Calculated properties

| crystal | symmetry | functional | cell volume V (hexagonal axes) [Å³] | number of formula units Z |
|---|---|---|---|---|
| Sb2Se2Te | R3m | rev-vdW-DF2 | 432.3 | 3 |